When Ca₂Mn₃ReO₁₆ in Cm is calculated with r²SCAN+D3(BJ), the cell volume V (Z = 2) is 645.8 Å³.
When Ba₂LiAg₃Ge₄ in P4̄m2 is calculated with DFT-PBEsol, the volume of the unit cell (10 atoms) is 223.2 Å³.